Formula & Symmetry & Theory & Result \\
\hline
protactinium fluoride Pa$_2$F$_9$ & #217 & DFT (r2SCAN) & average Pa Bader charge 3.22 e; average F Bader charge -0.72 e \\
magnesium scandium chloride Mg$_2$ScCl$_6$ & #2 & r2SCAN+rVV10 & average Mg Bader charge 1.74 e; average Sc Bader charge 1.57 e; average Cl Bader charge -0.84 e \\
FrCl4 & P1 & r2SCAN+rVV10 & average Fr Bader charge 0.90 e; average Cl Bader charge -0.23 e \\
palladium gallium antimonide Pd$_5$GaSb & #123 & DFT (r2SCAN) & average Pd Bader charge -0.25 e; average Ga Bader charge 0.69 e; average Sb Bader charge 0.58 e \\
plutonium platinum silicide PuPt$_2$Si$_2$ & #129 & DFT (r2SCAN) & average Pu Bader charge 1.55 e; average Pt Bader charge -1.69 e; average Si Bader charge 0.91 e \\
titanium molybdenum carbide Ti$_2$Mo$_2$C$_3$ & #12 & DFT (r2SCAN) & average Ti Bader charge 1.65 e; average Mo Bader charge 0.90 e; average C Bader charge -1.70 e \\
RhPdZnSn & F-43m & DFT (r2SCAN) & average Rh Bader charge -0.69 e; average Pd Bader charge -0.53 e; average Zn Bader charge 0.50 e; average Sn Bader charge 0.71 e \\
Sc$_6$SnGe$_2$S$_3$ & #12 & DFT (r2SCAN) & average Sc Bader charge 1.61 e; average Sn Bader charge -1.49 e; average Ge Bader charge -1.82 e; average S Bader charge -1.51 e \\
BaLa2Mn2O7 & I4/mmm & r2SCAN+U & average Ba Bader charge 1.57 e; average La Bader charge 2.11 e; average Mn Bader charge 1.77 e; average O Bader charge -1.33 e \\
SrY2In3 & P4/mmm & DFT (r2SCAN) & average Sr Bader charge 1.27 e; average Y Bader charge 1.44 e; average In Bader charge -1.39 e \\
thallium copper neptunium fluoride Tl$_2$Cu$_3$NpF$_{12}$ & #166 & r2SCAN+U+rVV10 & average Tl Bader charge 0.92 e; average Cu Bader charge 1.46 e; average Np Bader charge 2.74 e; average F Bader charge -0.74 e \\
Ac$_4$N$_2$Se$_2$S & #12 & r2SCAN+rVV10 & average Ac Bader charge 1.98 e; average N Bader charge -1.83 e; average Se Bader charge -1.42 e; average S Bader charge -1.42 e \\
strontium iridium germanide SrIr$_3$Ge$_2$ & #191 & DFT (r2SCAN) & average Sr Bader charge 1.44 e; average Ir Bader charge -0.75 e; average Ge Bader charge 0.41 e \\
rubidium gallium thorium bromide RbGaThBr$_6$ & #163 & r2SCAN+rVV10 & average Rb Bader charge 0.86 e; average Ga Bader charge 0.70 e; average Th Bader charge 2.45 e; average Br Bader charge -0.67 e \\
Ca$_3$GeO$_4$Cl$_2$ & #62 & DFT (r2SCAN) & average Ca Bader charge 1.62 e; average Ge Bader charge 2.38 e; average O Bader charge -1.40 e; average Cl Bader charge -0.83 e \\
Y-Ni-Al compound YNi$_2$Al$_{10}$ & #63 & DFT (r2SCAN) & average Y Bader charge 1.51 e; average Ni Bader charge -2.53 e; average Al Bader charge 0.35 e \\
Zr-Ga-Al compound ZrGa$_3$Al$_2$ & #65 & DFT (r2SCAN) & average Zr Bader charge 1.16 e; average Ga Bader charge -0.75 e; average Al Bader charge 0.55 e \\
europium chromium fluoride EuCrF$_5$ & #14 & r2SCAN+U & average Eu Bader charge 1.95 e; average Cr Bader charge 1.94 e; average F Bader charge -0.78 e \\
Mg-Ni-In compound MgNiIn & #11 & DFT (r2SCAN) & average Mg Bader charge 1.47 e; average Ni Bader charge -1.33 e; average In Bader charge -0.15 e \\
Y-Ru compound Y$_5$Ru$_2$ & #15 & DFT (r2SCAN) & average Y Bader charge 1.20 e; average Ru Bader charge -2.99 e \\
ErCuO3 & Pbcm & DFT (r2SCAN) & average Er Bader charge 2.24 e; average Cu Bader charge 1.26 e; average O Bader charge -1.17 e \\
iron niobium oxide FeNbO$_4$ & #33 & r2SCAN+U & average Fe Bader charge 1.97 e; average Nb Bader charge 2.88 e; average O Bader charge -1.21 e \\
Ba2Y2CuPtO8 & Pnma & r2SCAN+U & average Ba Bader charge 1.58 e; average Y Bader charge 2.19 e; average Cu Bader charge 1.17 e; average Pt Bader charge 1.49 e; average O Bader charge -1.28 e \\
magnesium gold antimonide Mg$_4$Au$_5$Sb & #123 & DFT (r2SCAN) & average Mg Bader charge 1.63 e; average Au Bader charge -1.35 e; average Sb Bader charge 0.27 e \\